Calculated properties

When the Co-Ni-Pt compound Co₄Ni₈Pt in C2/m is calculated with r²SCAN, the log moment slope with log volume is 0.49 and the hydrostatic bulk modulus is 218 GPa. We ran r²SCAN on the Ba-Sr-In compound Ba₃SrIn₂ in Pmc2₁ and found that its mean Bader charge (Ba) is 0.97 e, its mean Bader charge (Sr) is 1.19 e and its mean Bader charge (In) is -2.05 e. When the La-Cu-Ni compound La₆CuNi₃ in Amm2 is calculated with PBEsol, the energy of formation is -0.12 eV per atom. We ran HSE06 on BaSr3Ti4O12 in I4mm and found that its lattice thermal conductivity in its best direction at 300 K by the Boltzmann equation in HSE06 is 4.68 W/(m K).